- bcc Mo(110) deposited on chalcopyrite AgAlTe2(110): r2SCAN+rVV10 shortest distance across 2.58 Å, interface dipole 0.44 eV
- TaN(10-10) [P-6m2] deposited on tetragonal AgGaS2(101): r2SCAN+rVV10 shortest distance across 2.04 Å, interface dipole -0.65 eV
- fcc Cu(100) deposited on tetragonal AlInP2(001) [zincblende (100)]: r2SCAN+rVV10 shortest distance across 2.42 Å, interface dipole 0.63 eV
- Pm-3m NbRh3(100) on F-43m CdS(100): r2SCAN+rVV10 shortest distance across 2.44 Å, interface dipole -0.70 eV
- P42/mnm RuO2(100) on R-3c GaBO3(10-11): r2SCAN+rVV10 shortest distance across 1.79 Å, interface dipole -0.16 eV
- trigonal Ta2C(10-10) deposited on ferroelectric orthorhombic HfO2(100): r2SCAN+rVV10 shortest distance across 2.03 Å, interface dipole 0.0533 eV
- P63/mmc Os(0001) on P-4m2 AlInAs2(100) [zincblende (110)]: r2SCAN+rVV10 shortest distance across 2.38 Å, interface dipole 1.20 eV
- Fm-3m TiN(100) on Immm Li2PdO2(001): r2SCAN+rVV10 shortest distance across 1.90 Å, interface dipole 0.140 eV
- hexagonal WB2(0001) deposited on trigonal CaMg2Bi2(0001): r2SCAN+rVV10 shortest distance across 2.87 Å, interface dipole 2.12 eV
- orthorhombic AuSn4(001) deposited on rhombohedral GeSb2Te4(0001): r2SCAN+rVV10 shortest distance across 3.10 Å
- Fm-3m Th(111) on Fm-3m CaF2(111): r2SCAN+rVV10 shortest distance across 2.53 Å
- trigonal GeO2(10-11) deposited on cubic Li2Se(110): r2SCAN+rVV10 shortest distance across 1.84 Å
- fcc Al(110) deposited on orthorhombic LaAsTe(001): r2SCAN+rVV10 shortest distance across 2.58 Å, interface dipole 0.323 eV
- tetragonal NbPd3(001) deposited on monoclinic InGa3N4(010) [wurtzite (11-20)]: r2SCAN+rVV10 shortest distance across 2.00 Å, interface dipole 0.598 eV
- orthorhombic BaPd(010) deposited on tetragonal MgF2(100): r2SCAN+rVV10 shortest distance across 2.65 Å, interface dipole -0.79 eV
- rhombohedral Y2C(10-14) deposited on anti-Ruddlesden–Popper Ca4Bi2O(001): r2SCAN+rVV10 shortest distance across 2.63 Å, interface dipole 0.09 eV